Computed values

compound; space group; functional; result
Ta4S; P4/nmm; r2SCAN+rVV10; "cell volume V (Z = 2) 173.9 Å³; volume per atom 17.39 Å³"
Li5Pt2H12; R-3m; r²SCAN; "cell volume (hexagonal axes) 523.3 Å³; number of atoms in the cell 57"
SiGe2C; R3m; GGA-PBEsol; "volume of the conventional unit cell (hexagonal axes) 184.7 Å³; number of atoms in the cell 12; volume per atom 15.39 Å³"
Zn2InSb2; I4/mmm; HSE12s; unit cell volume (10 atoms) 256.3 Å³
MgHg2Sn2Se5; R3m; GGA-PBEsol; "unit cell volume (hexagonal axes, 30 atoms) 711.8 Å³; volume per atom 23.73 Å³"
Eu2(CN2)F2; P-3m1; r²SCAN; "unit-cell volume 115.6 Å³; number of formula units Z 1; volume per atom 16.52 Å³"
CaCuC2; Amm2; GGA-PBEsol; "unit-cell volume (8 atoms) 101.6 Å³; volume per atom 12.71 Å³"
NbTaCSi; P4/mmm; GGA-PBE; unit cell volume (Z = 1) 56.88 Å³
CaNbO3; R3c; r²SCAN; "conventional cell volume (hexagonal axes, 30 atoms) 372.0 Å³; volume per atom 12.40 Å³"
Rb3La2AuS4; P21/m; r²SCAN; "cell volume 652.0 Å³; number of atoms in the cell 20; volume per atom 32.60 Å³"
TlBi2O6; P-31m; r²SCAN; "unit cell volume 131.4 Å³; number of atoms in the cell 9; volume per atom 14.60 Å³"
RbTiO(PO4); Pna2_1; r²SCAN; volume of the unit cell (Z = 8) 893.4 Å³
Sr2WTeO8; I-4; GGA-PBEsol; "unit cell volume 347.6 Å³; number of formula units Z 2"
NaMgSbO4; I-42d; r²SCAN; "cell volume (Z = 16) 1354 Å³; volume per atom 12.09 Å³"
Os2B3; P63/mmc; HSE; "cell volume V 94.34 Å³; number of atoms in the cell 10; volume per atom 9.434 Å³"
MnCuAl2; I4/mmm; r²SCAN; "cell volume V 107.5 Å³; number of atoms in the cell 8"
BaPtCd; Pnma; r²SCAN; "unit cell volume 318.4 Å³; number of atoms in the cell 12"
MnPt2Zn; R-3m; GGA-PBEsol; "volume of the conventional unit cell (hexagonal axes) 169.9 Å³; number of atoms in the cell 12; volume per atom 14.15 Å³"
CdHgSe2; P3m1; GGA-PBEsol; "unit cell volume 114.6 Å³; number of formula units Z 1"
RbPS3; Immm; r²SCAN; unit-cell volume (20 atoms) 566.7 Å³
BaPdP2; Cmcm; r²SCAN; "unit cell volume (Z = 4) 456.0 Å³; volume per atom 28.50 Å³"
CaMgTe2; P-3m1; r2SCAN+rVV10; conventional cell volume (4 atoms) 115.7 Å³
Sn4Ge6S2TeSe7; Pm; optB86b-vdW; "conventional cell volume (20 atoms) 493.9 Å³; volume per atom 24.70 Å³"
α-LiAlO2; R-3m; GGA-PBEsol; "unit cell volume (hexagonal axes) 96.48 Å³; number of formula units Z 3"